We ran r²SCAN on 121Sb Mössbauer spectroscopy of Ti₂VSb [P4₂/mmc] and found that its δ(Sb) relative to InSb is 3.12 mm/s, its Sb quadrupole interaction eQV_zz is 2.17 mm/s, its EFG Vzz (Sb) is -4.94 ×10²¹ V/m² and its ηQ(Sb) is 0.93.
We ran r²SCAN+rVV10 on the 121Sb Mössbauer spectrum of Fr4K2BiSb [P-6m2] and found that its δ(Sb) relative to InSb is 0.66 mm/s, its Sb quadrupole interaction eQV_zz is -0.91 mm/s, its EFG Vzz (Sb) is 2.08 ×10²¹ V/m² and its ηQ(Sb) is 0.00.
When the 121Sb Mössbauer spectrum of CaZn2BiSb [P3m1] is calculated with r²SCAN+rVV10, the δ(Sb) relative to InSb is 1.31 mm/s, the Sb quadrupole interaction eQV_zz is 2.10 mm/s, the EFG Vzz (Sb) is -4.80 ×10²¹ V/m² and the ηQ(Sb) is 0.00.
We ran r²SCAN on 121Sb Mössbauer spectroscopy of CoSbP [Pbca] and found that its δ(Sb) relative to InSb is -0.60 mm/s, its Sb quadrupole interaction eQV_zz is -4.30 mm/s, its EFG Vzz (Sb) is 9.81 ×10²¹ V/m² and its ηQ(Sb) is 0.50.
We ran r²SCAN+rVV10 on 121Sb Mössbauer spectroscopy of USbSe₄ [C2/m] and found that its δ(Sb) relative to InSb is -7.54 mm/s, its Sb quadrupole interaction eQV_zz is -2.60 mm/s, its EFG Vzz (Sb) is 5.92 ×10²¹ V/m² and its ηQ(Sb) is 0.57.
When 121Sb Mössbauer spectroscopy of Ni₂NbSb [P6₃/mmc] is calculated with r²SCAN, the δ(Sb) relative to InSb is 3.33 mm/s, the Sb quadrupole interaction eQV_zz is -0.14 mm/s, the EFG Vzz (Sb) is 0.33 ×10²¹ V/m² and the ηQ(Sb) is 0.00.
We ran r²SCAN on the 121Sb Mössbauer spectrum of Nb12Al3Sb [Pmmm] and found that its δ(Sb) relative to InSb is 3.10 mm/s, its Sb quadrupole interaction eQV_zz is -0.96 mm/s, its EFG Vzz (Sb) is 2.19 ×10²¹ V/m² and its ηQ(Sb) is 0.07.
When the 121Sb Mössbauer spectrum of Ba2Mg2Sb2O [P63/mmc] is calculated with r²SCAN+rVV10, the δ(Sb) relative to InSb is 1.61 mm/s, the Sb quadrupole interaction eQV_zz is 3.74 mm/s, the EFG Vzz (Sb) is -8.53 ×10²¹ V/m² and the ηQ(Sb) is 0.00.
We ran r²SCAN on 121Sb Mössbauer spectroscopy of Ba₂Rh₄Sn₃Sb [P4̄m2] and found that its δ(Sb) relative to InSb is 1.04 mm/s, its Sb quadrupole interaction eQV_zz is 6.79 mm/s, its EFG Vzz (Sb) is -15.5 ×10²¹ V/m² and its ηQ(Sb) is 0.00.
When 121Sb Mössbauer spectroscopy of K₄HfSb₂F₁₄ [P1̄] is calculated with r²SCAN, the δ(Sb) relative to InSb is -5.64 mm/s, the Sb quadrupole interaction eQV_zz is 14.85 mm/s, the EFG Vzz (Sb) is -33.9 ×10²¹ V/m² and the ηQ(Sb) is 0.35.
When 121Sb Mössbauer spectroscopy of SrLa₂Sb₂ [P4/mbm] is calculated with r²SCAN+rVV10, the δ(Sb) relative to InSb is 1.29 mm/s.
When the 121Sb Mössbauer spectrum of Nb2SbO6 [C2/c] is calculated with r²SCAN, the δ(Sb) relative to InSb is -5.00 mm/s, the Sb quadrupole interaction eQV_zz is 15.50 mm/s, the EFG Vzz (Sb) is -35.4 ×10²¹ V/m² and the ηQ(Sb) is 0.42.
We ran r²SCAN+rVV10 on 121Sb Mössbauer spectroscopy of Na₂SrAg₂Sb₂ [R3̄m] and found that its δ(Sb) relative to InSb is 1.57 mm/s, its Sb quadrupole interaction eQV_zz is 3.88 mm/s, its EFG Vzz (Sb) is -8.84 ×10²¹ V/m² and its ηQ(Sb) is 0.00.
When 121Sb Mössbauer spectroscopy of Y₆RuSb₂ [P6̄2m] is calculated with r²SCAN+rVV10, the δ(Sb) relative to InSb is 1.73 mm/s.
We ran r²SCAN on 121Sb Mössbauer spectroscopy of Sn₄SbAs₅ [I4/mmm] and found that its δ(Sb) relative to InSb is -3.67 mm/s, its Sb quadrupole interaction eQV_zz is -1.49 mm/s, its EFG Vzz (Sb) is 3.41 ×10²¹ V/m² and its ηQ(Sb) is 0.00.
When 121Sb Mössbauer spectroscopy of Ti₄VSiSb₂ [I4/mcm] is calculated with r²SCAN, the δ(Sb) relative to InSb is 2.38 mm/s, the Sb quadrupole interaction eQV_zz is -4.91 mm/s and the EFG Vzz (Sb) is 11.2 ×10²¹ V/m².